Simulation summary

| Crystal | Symmetry | Theory | Lowest Γ-point phonon frequency excluding acoustic modes (imaginary reported as negative) [cm-1] |
|---|---|---|---|
| MgScAlO4 | #74 | hybrid DFT (HSE06) | 162.3 |